According to a learned potential, harmonic, on a structure that the potential relaxed and DFT didn't, La₂IClO₆ (Pmna) (element: I) has a minimum optical mode frequency at Γ from a machine-learning force field (MLFF, imaginary modes negative) of -18 cm⁻¹, a highest Γ-point phonon frequency without LO-TO splitting (machine-learning potential) of 769 cm⁻¹, a minimum phonon frequency over cell-doubling q-points with a machine-learned interatomic potential (negative values denote imaginary frequencies) of -27 cm⁻¹, a wavenumber of the largest imaginary mode from a machine-learned force field (written as negative, 0 if absent) of -27 cm⁻¹ and a phonon ω_max (MLIP) of 789 cm⁻¹.
At the DFT-r2SCAN level, BaRh₂Ge₂ (P2₁/c) shows an enthalpy of formation of -0.8 eV atom⁻¹.